First-principles data

Task: estimate the MACE-MPA-0 (machine-learned potential) result for Al4N3P (space group P3m1) (external pressure of 3 GPa) (remark: without LO-TO splitting).
Answer: highest-frequency Γ mode without LO–TO splitting 757 cm⁻¹

Task: estimate the r2SCAN meta-GGA result for ordered LaAl0.5Ga0.5O3 (space group R-3) (remark: without LO-TO splitting).
Answer: highest-frequency Γ mode without LO–TO splitting 746 cm⁻¹